{"formula": "rhombohedral Y8BTe4S3", "sg": "R-3m, no. 166", "xc": "r2SCAN+rVV10", "energy above hull [meV/atom]": 11, "cohesive energy [eV/atom]": 5.53, "states at Fermi level [per eV per atom]": 0.29, "unenhanced Sommerfeld coefficient [mJ/(mol K²)]": 10.9, "density [g/cm³]": 5.59, "formation energy with spin-orbit coupling [eV/atom]": -1.758}
{"formula": "monoclinic ZrTa2MoC3", "sg": "Cm, no. 8", "xc": "PBEsol+DMFT", "electronic heat capacity coefficient γ [mJ/(mol K²)]": 2.597}
{"formula": "orthorhombic Ca2BiMnO6", "sg": "Cmc2_1, no. 36", "xc": "r2SCAN+U", "vibrational entropy (50 K) [J/(mol K)]": 19, "vibrational entropy (100 K) [J/(mol K)]": 62, "vibrational entropy (200 K) [J/(mol K)]": 152, "vibrational entropy (298 K) [J/(mol K)]": 224, "vibrational entropy (600 K) [J/(mol K)]": 376, "vibrational entropy (1000 K) [J/(mol K)]": 498}
{"formula": "hexagonal MgIrAs", "sg": "P-62m, no. 189", "xc": "DFT-r2SCAN", "energy above hull [meV/atom]": 80, "cohesive energy [eV/atom]": 4.38, "states at Fermi level [per eV per atom]": 0.22, "unenhanced Sommerfeld coefficient [mJ/(mol K²)]": 1.59, "density [g/cm³]": 10.05, "formation energy with spin-orbit coupling [eV/atom]": -0.470}
{"formula": "rhombohedral ordered CdTe0.5S0.5", "sg": "R3m, no. 160", "xc": "r2SCAN+rVV10", "isochoric heat capacity (50 K) [J/(mol K)]": 22.0, "isochoric heat capacity (100 K) [J/(mol K)]": 36.0, "isochoric heat capacity (200 K) [J/(mol K)]": 45.2, "isochoric heat capacity (298 K) [J/(mol K)]": 47.6, "isochoric heat capacity (600 K) [J/(mol K)]": 49.4, "isochoric heat capacity (1000 K) [J/(mol K)]": 49.6}
{"formula": "rhombohedral CaCoPd2Ga4", "sg": "R-3m, no. 166", "case": "on the lattice of CaCoNi2Ga4", "xc": "PBEsol+DMFT", "electronic heat capacity coefficient γ [mJ/(mol K²)]": 12.608}
{"formula": "tetragonal UNTe", "sg": "P4/nmm, no. 129", "xc": "DFT-r2SCAN", "energy above hull [meV/atom]": 0.0, "cohesive energy [eV/atom]": 5.62, "states at Fermi level [per eV per atom]": 0.55, "unenhanced Sommerfeld coefficient [mJ/(mol K²)]": 3.87, "density [g/cm³]": 9.60, "formation energy with spin-orbit coupling [eV/atom]": -1.505, "measured": "density = 10.24 g/cm³ (PbFCl type, measured directly, not X-ray density, direct density measurement)"}
{"formula": "tetragonal CaIn2Ge", "sg": "P4/mmm, no. 123", "xc": "DFT-r2SCAN", "energy above hull [meV/atom]": 118, "cohesive energy [eV/atom]": 3.03, "states at Fermi level [per eV per atom]": 0.42, "unenhanced Sommerfeld coefficient [mJ/(mol K²)]": 3.92, "density [g/cm³]": 5.96}